AgZn<sub>4</sub> (#12); SG4; density of states within about 0.4 eV of the Fermi level: 0.283 states/eV per atom
Pd<sub>6</sub>Sn<sub>2</sub>Sb (#189); r2SCAN; unscreened plasma energy of free electrons: 4.48 eV; least unscreened plasma energy over polarisations: 4.41 eV; lowest plasmon: 17.58 eV; plasmonic quality −ε1/ε2 at 633 nm: 0.25; sunlight absorbed by an opaque piece: 39 %; daylight through a 10 nm film: 25 %
CuZnO<sub>2</sub> (#131); r²SCAN+U; bulk modulus: 154 GPa
Y<sub>3</sub>Si, (010)-oriented film, ~14 Å thick, outermost Y replaced by La; BEEF-vdW; calculated band gap: 0.00 eV
RbKCdBr<sub>4</sub> (#11); r²SCAN+rVV10; electron mass (along b): 0.42 m_e; electron mass (at 3° from c): 0.43 m_e; electron mass (at 3° from the normal to the bc plane): 0.48 m_e
SrCaSn<sub>2</sub>O<sub>6</sub> (#123); evGW0@r²SCAN; calculated band gap: 3.98 eV
Sc<sub>2</sub>O<sub>2</sub>S (#164), electron carriers; HSE06+SOC; highest power factor over relaxation time (300 K): 7.3 ×10¹⁰ W/(m K² s); highest power factor over relaxation time (600 K): 20 ×10¹⁰ W/(m K² s); highest power factor over relaxation time (900 K): 34 ×10¹⁰ W/(m K² s)
BaCuGa (#187), keeping the BaPdGa lattice; SevenNet-l3i5 (machine-learned potential); lowest optical phonon at the zone centre (negative if imaginary): 70.99 cm⁻¹